DFT results

compound  symmetry  system  theory  remark  result
Ba₈Al₁₀O₄₁B₁₂  P1̄  K substituting for Ba (KBa), lattice site 2i, frac. coords [0.28, 0.45, 0.86]  HSE06 hybrid DFT  further charges may be stable  (0/−) level relative to the valence band maximum 0.95 eV; (0/−) level's depth below the conduction band minimum 5.30 eV
Zn₃Ba₄F₁₄  P6̄2m  electron transport  r2SCAN with spin–orbit coupling  -  300 K Seebeck coefficient when doped to 1e+18 carriers per cubic centimeter -425 μV K⁻¹; 300 K Seebeck coefficient when doped to 1e+19 carriers per cubic centimeter -233 μV K⁻¹; 300 K Seebeck coefficient when doped to 1e+20 carriers per cubic centimeter -80 μV K⁻¹
ZnCaSi  P6₃/mmc  -  r2SCAN meta-GGA  -  computed electronic band gap 0.00 eV
IrNi₂Ti  P4/mmm  -  r2SCAN meta-GGA  -  bulk modulus K 240 GPa